Computed values

| formula | symmetry | method | atomic volume [Å^3/atom] |
|---|---|---|---|
| trigonal FeWTe2 | No. 156 | r²SCAN+rVV10 | 22.9 |